Task: estimate the r2SCAN with HSE06 band edges result for amorphous zirconia with a crystalline Mo3WN4 metal gate, interfacial oxygen 7 nm⁻² (remark: a learned potential made the glass; doubtful).
Answer: barrier height ΦBp 2.824 eV

Task: estimate the r2SCAN with HSE06 band edges result for amorphous hafnium oxide with a crystalline molybdenum mononitride metal gate, interfacial oxygen 2 nm⁻² (remark: a learned potential made the glass; doubtful).
Answer: barrier height ΦBp 3.573 eV

Q: What does r2SCAN with HSE06 band edges give for amorphous alumina with a Ni3Ga metal gate (remark: a learned potential made the glass; doubtful)?
A: The barrier height ΦBp is 4.115 eV.

Task: estimate the r2SCAN+rVV10 with HSE06 band edges result for P6/mmm LaGa2(0001) on Pnma BiF3(100) (remark: this method failed a lab check: a barrier's change between two metals on one substrate).
Answer: barrier height ΦBp 4.50 eV

Q: What does r2SCAN with HSE06 band edges give for amorphous alumina with a largely disordered TlZr metal gate, interfacial oxygen 4.5 nm⁻² (remark: a learned potential made the glass; doubtful)?
A: The barrier height ΦBp is 4.559 eV.

Task: estimate the r2SCAN with HSE06 band edges result for crystalline Cu3Mo on amorphous HfO2 with 7 O/nm² between them (remark: a learned potential made the glass; doubtful).
Answer: barrier height ΦBp 2.84 eV

Task: estimate the r2SCAN with hybrid band edges result for amorphous La1O1.09N0.27 on GaN (remark: a learned potential made the glass).
Answer: ΔEv (barrier for holes) -0.727 eV

Q: What does r2SCAN with hybrid band edges give for amorphous Hf0.9Y0.1O1.19N0.51 on 4H-SiC (remark: a learned potential made the glass)?
A: The ΔEv (barrier for holes) is 1.102 eV.